{"formula": "Ge2S3", "sg": "Pnma", "case": "at T = 300 K", "xc": "r2SCAN+rVV10", "frequency at 50% cumulative lattice thermal conductivity for 100 nm grains [cm^-1]": 73, "frequency at 90% cumulative lattice thermal conductivity for 100 nm grains [cm^-1]": 151}
{"formula": "ordered CaTe0.5Se0.5 (010)", "sg": "Pmmn", "xc": "r2SCAN+rVV10", "surface energy γ [J/m2]": 0.5}
{"formula": "BaY5Zn6", "sg": "Cmmm", "xc": "r2SCAN", "reflectance at 450 nm [%]": 51, "reflectance at 550 nm [%]": 51, "reflectance at 633 nm [%]": 52, "reflectance at 650 nm [%]": 52}
{"formula": "1L MoSe2/Zr (0001) interface", "xc": "r2SCAN+rVV10", "remark": "the sheet didn't stay whole", "energy per unit area to separate the interface into unrelaxed slabs [J/m2]": 2.43, "interfacial separation d_int [Å]": 1.97, "contact work function [eV]": 4.33, "vacuum-level shift ΔE_vac upon sheet adsorption [eV]": 0.0920}
{"formula": "MnSnF4", "sg": "P-1", "xc": "r2SCAN+U", "K0 [GPa]": 25}
{"formula": "TiPdAl", "sg": "P63/mmc", "case": "-1% isotropic strain within the (0001) plane", "xc": "HSE06", "DOS within ~0.2 eV of EF [states/eV per atom]": 0.516}
{"formula": "Y2NbVO8", "sg": "I-4m2", "xc": "HSE06", "computed bandgap energy [eV]": 4.9}
{"formula": "C28H30MnN4O8", "sg": "P-1", "xc": "r2SCAN+rVV10", "nearest-neighbour bond length d(H–O) [Å]": 0.97, "nearest-neighbour bond length d(N–H) [Å]": 1.02, "nearest-neighbour bond length d(H–C) [Å]": 1.08, "nearest-neighbour bond length d(C–O) [Å]": 1.25, "nearest-neighbour bond length d(N–C) [Å]": 1.33, "shortest C–C distance [Å]": 1.39}
{"formula": "α-sodium monouranate", "case": "+4.5% shear deformation between [100] and [010]", "xc": "r2SCAN", "computed Eg (direct) [eV]": 2.138}
{"formula": "SrY2Se4", "sg": "Cmcm", "xc": "r2SCAN+rVV10", "remark": "without LO-TO splitting", "highest Γ-point phonon frequency [cm^-1]": 232}
{"formula": "Rh4AuZnGa2", "sg": "P4/mmm", "xc": "r2SCAN", "Vzz at the Rh nucleus [×10²¹ V/m²]": -1.72, "EFG asymmetry parameter η at the Rh site": 0.39, "Vzz at the Zn nucleus [×10²¹ V/m²]": -0.14, "EFG asymmetry parameter η at the Zn site": 0.00, "absolute value of the nuclear quadrupole coupling constant of zinc [MHz]": 0.408, "highest pure quadrupole resonance frequency of zinc [MHz]": 0.122}
{"formula": "LiTa3O8", "sg": "C2/c", "xc": "r2SCAN", "energy above hull (E_hull) [meV atom⁻¹]": 0.0, "energy of cohesion [eV atom⁻¹]": 7.05, "theoretical density [g/cm³]": 8.18, "E_form (SOC) [eV atom⁻¹]": -3.036}